First-principles data

* Mn2NiF6 (P-31m): r2SCAN+U maximum local moment m_max 4.26 Bohr magnetons, volume magnetization μ0M 0.86 T, energy gain of the FM state over the most stable alternative spin configuration -32 meV per magnetic atom
* Na9Sr3Ni3MoF24 (P1): r²SCAN (remark: the magnetic order is undecided) maximum local moment m_max 1.71 Bohr magnetons, volume magnetization μ0M 0.20 T, energy gain of the FM state over the most stable alternative spin configuration 0.0 meV per magnetic atom
* Mn2Ag3Li3Cl10 (C2/m): r2SCAN+U+rVV10 (remark: the magnetic order is undecided) maximum local moment m_max 4.50 Bohr magnetons, volume magnetization μ0M 0.00 T, energy gain of the FM state over the most stable alternative spin configuration 0.0 meV per magnetic atom
* GaMnF5 (C2/c): r2SCAN+U+rVV10 maximum local moment m_max 4.19 Bohr magnetons, volume magnetization μ0M 0.00 T, energy gain of the FM state over the most stable alternative spin configuration -3 meV per magnetic atom
* cobalt(III) fluoride (C2221): r2SCAN+U maximum local moment m_max 3.11 Bohr magnetons, volume magnetization μ0M 0.00 T, energy gain of the FM state over the most stable alternative spin configuration -110 meV per magnetic atom [measured: CoF3 (rhombohedral VF3 type, R-3c): ordered moment 4.4 μB (for Co, neutron diffraction)]
* Cr3TlO8 (C2/m): r2SCAN+rVV10 maximum local moment m_max 2.21 Bohr magnetons, volume magnetization μ0M 0.00 T, energy gain of the FM state over the most stable alternative spin configuration -9 meV per magnetic atom
* TiLi2S2 (P-3m1): r²SCAN (remark: the magnetic order is undecided) maximum local moment m_max 1.38 Bohr magnetons, volume magnetization μ0M 0.00 T
* β-Ti3Au (Pm-3n): r²SCAN (remark: the magnetic order is undecided) maximum local moment m_max 0.28 Bohr magnetons, volume magnetization μ0M 0.00 T, absolute DOS spin polarization at EF 0.0 %, energy gain of the FM state over the most stable alternative spin configuration -4 meV per magnetic atom
* SnMnN2 (Pna21): r2SCAN+rVV10 maximum local moment m_max 3.85 Bohr magnetons, volume magnetization μ0M 0.00 T, energy gain of the FM state over the most stable alternative spin configuration -164 meV per magnetic atom
* α-iron sesquioxide (R-3c): r2SCAN+U+rVV10 maximum local moment m_max 3.88 Bohr magnetons, volume magnetization μ0M 0.00 T, energy gain of the FM state over the most stable alternative spin configuration -260 meV per magnetic atom [measured: ordered moment 4.9 μB (α, for Fe), saturation magnetisation 0.00314 T (α (hematite, corundum type), weak moment of canted antiferromagnet)]
* Li6RbTe (P4/mmm): r2SCAN+rVV10 maximum local moment m_max 0.08 Bohr magnetons, volume magnetization μ0M 0.04 T, absolute DOS spin polarization at EF 1 %, energy gain of the FM state over the most stable alternative spin configuration 14 meV per magnetic atom
* Mn2ZnO3 (Cmc21): r²SCAN maximum local moment m_max 3.90 Bohr magnetons, volume magnetization μ0M 0.00 T, energy gain of the FM state over the most stable alternative spin configuration -154 meV per magnetic atom